First-principles data

* ReSi2O3(PO4)3 (P-1, no. 2): DFT-r2SCAN energy above hull 0.0 meV/atom, cohesive energy 5.68 eV/atom, density 3.40 g/cm³, formation energy with spin-orbit coupling -2.361 eV/atom